First-principles data

SrCa3Ni (P-1) by r²SCAN+rVV10 => bulk modulus B 20 GPa
ScNiPdSn (F-43m) by r2SCAN meta-GGA => bulk modulus B 138 GPa